Computed values

| crystal | space group | functional | result |
|---|---|---|---|
| cubic LiMgIrSn | F-43m | r²SCAN+rVV10 | contrast of the reflectance between polarisations at 633 nm 0 points; redness a* less yellowness b* -2.0 |
| orthorhombic Ca2Te5Cl2 | Cmcm | DFT-r2SCAN | contrast of the reflectance between polarisations at 633 nm 75 points |